CoBe4Al in F-43m
functional: DFT (r2SCAN)
ρ_calc: 3.87 g cm⁻³
formation energy with respect to competing phases: -139 meV per atom
E_coh per atom: 4.25 eV/atom